First-principles data

Crystal  Symmetry  Theory  Result
NaGeAs  P3m1  DFT (PBEsol)  volume of the conventional unit cell 70.17 Å³; number of atoms in the cell 3
La₃CmO₇  Cmcm  DFT (r2SCAN)  volume of the conventional unit cell (44 atoms) 710.2 Å³
MoZrTi₆C₄  R3m  DFT (PBEsol)  volume of the conventional unit cell (hexagonal axes, 36 atoms) 476.9 Å³
rock-salt caesium fluoride  Fm-3m  DFT-LDA  volume of the conventional unit cell (8 atoms) 194.4 Å³; volume per atom 24.30 Å³
BiCa₄SbO  I4mm  DFT (r2SCAN)  volume of the conventional unit cell (14 atoms) 365.4 Å³
In₃Pd₄Sr₂  Cmce  DFT (r2SCAN)  volume of the conventional unit cell 787.7 Å³; number of formula units Z 4
BaSiSe₃  C2/m  PET-OMat-S (machine-learned potential)  volume of the conventional unit cell 607.1 Å³; number of atoms in the cell 20
ordered W₀.₅Mo₀.₅  Cmme  vdW-DF-cx  volume of the conventional unit cell 125.6 Å³; number of atoms in the cell 8; volume per atom 15.71 Å³
LaTeF  C2/m  hybrid DFT (HSE06)  volume of the conventional unit cell (12 atoms) 344.9 Å³
SnZn2SeTe2  P3m1  DFT (r2SCAN)  volume of the conventional unit cell 185.5 Å³; number of formula units Z 1
Cd₅ZnS₅Se  P2  DFT (PBEsol)  volume of the conventional unit cell (Z = 1) 290.5 Å³
Rh₃Pu  Pm-3m  DFT (r2SCAN)  volume of the conventional unit cell (4 atoms) 64.84 Å³; volume per atom 16.21 Å³
BiZr₂  I4/mmm  DFT (PBEsol)  volume of the conventional unit cell (Z = 4) 277.3 Å³
NiPdCoFe  Pmmm  PET-OMat-S (machine-learned potential)  volume of the conventional unit cell (Z = 1) 49.20 Å³; volume per atom 12.30 Å³
Rb2KFeF6  C2/m  hybrid DFT (HSE06)  volume of the conventional unit cell (20 atoms) 357.0 Å³
Rb2SiGeH6  Pm  DFT (r2SCAN)  volume of the conventional unit cell (10 atoms) 186.3 Å³